DFT results

* Ag2BaTe2 (Pnma, no. 62): HSE06+D3 total magnetic moment 0.00 μB per formula unit